{"compound": "Tl2ZnNiF6", "space_group": "P4/mmm", "method": "r²SCAN+U", "cell volume (10 atoms) [Å³]": 138.3}
{"compound": "NiCuSb2", "space_group": "P-3m1", "method": "PET-MAD-S 1.6 (machine-learned potential)", "conventional cell volume [Å³]": 72.84, "number of formula units Z": 1, "volume per atom [Å³]": 18.21}
{"compound": "TaSi5C6", "space_group": "P3m1", "method": "r²SCAN+D3(BJ)-ATM", "unit-cell volume (12 atoms) [Å³]": 130.8, "volume per atom [Å³]": 10.90}
{"compound": "YZn2AlGa", "space_group": "F222", "method": "BLYP", "volume of the conventional unit cell (Z = 4) [Å³]": 387.8}
{"compound": "ordered CuIn0.5Ga0.5O2", "space_group": "P2/m", "method": "DFT-LDA", "unit cell volume [Å³]": 95.55, "number of atoms in the cell": 8}
{"compound": "Pd2CoNiSb8", "space_group": "P-1", "method": "GAM", "volume of the unit cell [Å³]": 272.9, "number of atoms in the cell": 12}
{"compound": "CaSnO2S", "space_group": "P4mm", "method": "MACE-MPA-0 (machine-learned potential)", "unit cell volume (5 atoms) [Å³]": 87.13}
{"compound": "MgSb2C2", "space_group": "P-3m1", "method": "PET-OMat-S (machine-learned potential)", "unit cell volume (Z = 1) [Å³]": 94.45}